r2SCAN+rVV10 run on Cs3Cd2GeBr9 [P-3m1] finished: mean Bader charge (Cs) = 0.86 e, mean Bader charge (Cd) = 1.08 e, mean Bader charge (Ge) = 1.04 e, mean Bader charge (Br) = -0.64 e